Task: estimate the DFT (r2SCAN) result for Zr2NiPdAu2In2 (P-4m2, #115).
Answer: unscreened free-carrier plasma energy ħω_p 4.63 eV, lowest of the three principal unscreened plasma energies 4.48 eV, position of the lowest plasmon resonance 12.90 eV, solar absorptance of an opaque sample 47 %, luminous transmittance of a 10 nm thick film 30 % and width of the energy range where the principal components of Re ε differ in sign 0.00 eV

Q: What does DFT (r2SCAN) give for PdPt6Zn2 (C2/m, #12)?
A: The unscreened free-carrier plasma energy ħω_p is 5.47 eV, the lowest of the three principal unscreened plasma energies is 4.82 eV, the position of the lowest plasmon resonance is 21.92 eV, the quasi-static Q_LSPR (−ε_1/ε_2) at 633 nm is 0.62, the solar absorptance of an opaque sample is 30 % and the luminous transmittance of a 10 nm thick film is 24 %.

Q: What does DFT (r2SCAN) give for SrLaAg2 (Amm2)?
A: The unscreened free-carrier plasma energy ħω_p is 3.50 eV, the lowest of the three principal unscreened plasma energies is 2.75 eV, the position of the lowest plasmon resonance is 10.16 eV, the quasi-static Q_LSPR (−ε_1/ε_2) at 633 nm is 0.46, the solar absorptance of an opaque sample is 38 % and the luminous transmittance of a 10 nm thick film is 43 %.

Q: What does DFT (r2SCAN) give for V2MoFe (P4/mmm, #123)?
A: The unscreened free-carrier plasma energy ħω_p is 5.18 eV, the lowest of the three principal unscreened plasma energies is 5.06 eV, the position of the lowest plasmon resonance is 12.64 eV, the solar absorptance of an opaque sample is 38 %, the luminous transmittance of a 10 nm thick film is 12 % and the width of the energy range where the principal components of Re ε differ in sign is 0.00 eV.

Q: What does DFT (r2SCAN) give for CoPt4Be (P4/mmm)?
A: The unscreened free-carrier plasma energy ħω_p is 6.87 eV, the lowest of the three principal unscreened plasma energies is 5.23 eV, the quasi-static Q_LSPR (−ε_1/ε_2) at 633 nm is 0.58, the solar absorptance of an opaque sample is 28 %, the luminous transmittance of a 10 nm thick film is 20 % and the width of the energy range where the principal components of Re ε differ in sign is 0.00 eV.

Task: estimate the DFT (r2SCAN) result for Zr5Ga2C3 (R-3m).
Answer: unscreened free-carrier plasma energy ħω_p 3.73 eV, lowest of the three principal unscreened plasma energies 1.70 eV, position of the lowest plasmon resonance 17.30 eV, solar absorptance of an opaque sample 49 %, luminous transmittance of a 10 nm thick film 28 % and width of the energy range where the principal components of Re ε differ in sign 0.00 eV

Q: What does DFT (r2SCAN) give for Zn5Ga2Al12 (Immm, #71)?
A: The unscreened free-carrier plasma energy ħω_p is 8.89 eV, the lowest of the three principal unscreened plasma energies is 8.59 eV, the position of the lowest plasmon resonance is 14.94 eV, the quasi-static Q_LSPR (−ε_1/ε_2) at 633 nm is 0.71, the solar absorptance of an opaque sample is 13 % and the luminous transmittance of a 10 nm thick film is 7 %.

Task: estimate the DFT (r2SCAN) result for Y2Mg3Pd2 (C2/m, #12).
Answer: unscreened free-carrier plasma energy ħω_p 3.89 eV, lowest of the three principal unscreened plasma energies 2.89 eV, position of the lowest plasmon resonance 11.54 eV, quasi-static Q_LSPR (−ε_1/ε_2) at 633 nm 0.70, solar absorptance of an opaque sample 35 % and luminous transmittance of a 10 nm thick film 34 %

Task: estimate the DFT (r2SCAN) result for La4AuGaN (Cmcm).
Answer: unscreened free-carrier plasma energy ħω_p 1.94 eV, lowest of the three principal unscreened plasma energies 0.95 eV, position of the lowest plasmon resonance 11.14 eV, quasi-static Q_LSPR (−ε_1/ε_2) at 633 nm 0.03, solar absorptance of an opaque sample 48 % and luminous transmittance of a 10 nm thick film 31 %

Task: estimate the DFT (r2SCAN) result for BaZn4Sn12 (Im-3, #204).
Answer: unscreened free-carrier plasma energy ħω_p 3.76 eV, position of the lowest plasmon resonance 12.70 eV, quasi-static Q_LSPR (−ε_1/ε_2) at 633 nm 0.48, solar absorptance of an opaque sample 27 %, luminous transmittance of a 10 nm thick film 16 % and mean interband ε″ (800–2500 nm) 79

Q: What does DFT (r2SCAN) give for RhPdGe (Pnma, #62)?
A: The unscreened free-carrier plasma energy ħω_p is 3.72 eV, the lowest of the three principal unscreened plasma energies is 2.63 eV, the position of the lowest plasmon resonance is 18.74 eV, the solar absorptance of an opaque sample is 43 %, the luminous transmittance of a 10 nm thick film is 23 % and the width of the energy range where the principal components of Re ε differ in sign is 0.00 eV.

Q: What does DFT (r2SCAN) give for Ti2In2C (R-3m, #166)?
A: The unscreened free-carrier plasma energy ħω_p is 4.45 eV, the lowest of the three principal unscreened plasma energies is 2.17 eV, the position of the lowest plasmon resonance is 13.06 eV, the solar absorptance of an opaque sample is 43 %, the luminous transmittance of a 10 nm thick film is 20 % and the width of the energy range where the principal components of Re ε differ in sign is 0.00 eV.

Q: What does DFT (r2SCAN) give for Zr2Ir3Si4 (Cmce, #64)?
A: The unscreened free-carrier plasma energy ħω_p is 2.90 eV, the lowest of the three principal unscreened plasma energies is 2.35 eV, the position of the lowest plasmon resonance is 20.65 eV, the solar absorptance of an opaque sample is 48 %, the luminous transmittance of a 10 nm thick film is 25 % and the width of the energy range where the principal components of Re ε differ in sign is 0.00 eV.

Q: What does DFT (r2SCAN) give for Mg3Ni4In (P4/mmm, #123)?
A: The unscreened free-carrier plasma energy ħω_p is 5.72 eV, the lowest of the three principal unscreened plasma energies is 5.51 eV, the position of the lowest plasmon resonance is 14.03 eV, the quasi-static Q_LSPR (−ε_1/ε_2) at 633 nm is 0.55, the solar absorptance of an opaque sample is 37 % and the luminous transmittance of a 10 nm thick film is 40 %.

Task: estimate the DFT (r2SCAN) result for TiRhIrZn (F-43m, #216).
Answer: unscreened free-carrier plasma energy ħω_p 2.19 eV, position of the lowest plasmon resonance 15.02 eV, solar absorptance of an opaque sample 44 %, luminous transmittance of a 10 nm thick film 24 % and mean interband ε″ (800–2500 nm) 43

Task: estimate the DFT (r2SCAN) result for Cu8TeS5 (F-43m, #216).
Answer: unscreened free-carrier plasma energy ħω_p 1.92 eV, position of the lowest plasmon resonance 1.81 eV, width of the transparency window above the plasmon 0.00 eV, solar absorptance of an opaque sample 55 %, luminous transmittance of a 10 nm thick film 78 % and mean interband ε″ (800–2500 nm) 26

Q: What does DFT (r2SCAN) give for Mg2RhGa8 (P4/mmm)?
A: The unscreened free-carrier plasma energy ħω_p is 6.80 eV, the lowest of the three principal unscreened plasma energies is 5.84 eV, the position of the lowest plasmon resonance is 14.16 eV, the quasi-static Q_LSPR (−ε_1/ε_2) at 633 nm is 0.78, the solar absorptance of an opaque sample is 21 % and the luminous transmittance of a 10 nm thick film is 11 %.

Task: estimate the DFT (r2SCAN) result for LaNiPt (P-6m2, #187).
Answer: unscreened free-carrier plasma energy ħω_p 2.76 eV, lowest of the three principal unscreened plasma energies 2.66 eV, position of the lowest plasmon resonance 9.02 eV, solar absorptance of an opaque sample 45 %, luminous transmittance of a 10 nm thick film 20 % and width of the energy range where the principal components of Re ε differ in sign 0.00 eV

Q: What does DFT (r2SCAN) give for YMgRh2Si2 (P-3m1, #164)?
A: The unscreened free-carrier plasma energy ħω_p is 4.91 eV, the lowest of the three principal unscreened plasma energies is 4.07 eV, the position of the lowest plasmon resonance is 16.77 eV, the solar absorptance of an opaque sample is 47 %, the luminous transmittance of a 10 nm thick film is 31 % and the width of the energy range where the principal components of Re ε differ in sign is 0.00 eV.

Task: estimate the DFT (r2SCAN) result for Ti3Ta (Cmcm, #63).
Answer: unscreened free-carrier plasma energy ħω_p 4.27 eV, lowest of the three principal unscreened plasma energies 3.98 eV, position of the lowest plasmon resonance 9.59 eV, solar absorptance of an opaque sample 40 %, luminous transmittance of a 10 nm thick film 18 % and width of the energy range where the principal components of Re ε differ in sign 0.00 eV

Q: What does DFT (r2SCAN) give for HfZrRhCu (Amm2, #38)?
A: The unscreened free-carrier plasma energy ħω_p is 3.12 eV, the lowest of the three principal unscreened plasma energies is 2.99 eV, the position of the lowest plasmon resonance is 14.64 eV, the quasi-static Q_LSPR (−ε_1/ε_2) at 633 nm is 0.14, the solar absorptance of an opaque sample is 41 % and the luminous transmittance of a 10 nm thick film is 27 %.

Task: estimate the r²SCAN+rVV10 result for IrTe2S6 (C2/m, #12).
Answer: unscreened free-carrier plasma energy ħω_p 1.65 eV, lowest of the three principal unscreened plasma energies 1.05 eV, position of the lowest plasmon resonance 20.24 eV, interband threshold energy E_ib 0.36 eV, solar absorptance of an opaque sample 66 % and luminous transmittance of a 10 nm thick film 44 %

Q: What does DFT (r2SCAN) give for Pt8In2P (P4/mmm, #123)?
A: The unscreened free-carrier plasma energy ħω_p is 3.13 eV, the lowest of the three principal unscreened plasma energies is 2.57 eV, the position of the lowest plasmon resonance is 21.24 eV, the quasi-static Q_LSPR (−ε_1/ε_2) at 633 nm is 0.13, the solar absorptance of an opaque sample is 39 % and the luminous transmittance of a 10 nm thick film is 15 %.

Q: What does DFT (r2SCAN) give for La2Cu2Ga (Immm)?
A: The unscreened free-carrier plasma energy ħω_p is 3.72 eV, the lowest of the three principal unscreened plasma energies is 3.32 eV, the position of the lowest plasmon resonance is 12.03 eV, the quasi-static Q_LSPR (−ε_1/ε_2) at 633 nm is 0.34, the solar absorptance of an opaque sample is 37 % and the luminous transmittance of a 10 nm thick film is 23 %.